First-principles data

Task: estimate the r2SCAN+rVV10 result for monoclinic SnThLa2S3 in Cc, monoclinic.
Answer: total magnetic moment per formula unit 0.00 μB

Q: What does DFT-PBEsol give for cubic FeCo in Pm-3m, cubic?
A: The total magnetic moment per formula unit is 4.42 μB.